Computed values

Formula  Symmetry  Theory  Result
triclinic C₂₄H₃₂CoN₁₀O₁₀  P-1  r2SCAN+rVV10  spontaneous magnetization 0.051 T
tetragonal FeCu₄ZnAl₂  P4/mmm  r²SCAN  theoretical density 7.13 g cm⁻³